Calculated properties

compound & symmetry & functional & result \\
\hline
K2InH5 & P4/mmm & SevenNet-0 (machine-learned potential) & unit cell volume (Z = 1) 135.3 Å³ \\
orthorhombic Ga2InP3 & C2221 & GGA-PBEsol & unit cell volume (24 atoms) 521.8 Å³; volume per atom 21.74 Å³ \\
hexagonal MnHoO3 & P63cm & B3LYP & unit cell volume (Z = 6) 375.9 Å³; volume per atom 12.53 Å³ \\
hexagonal MoHf & P-6m2 & GGA-PBEsol & unit cell volume 36.87 Å³; number of atoms in the cell 2 \\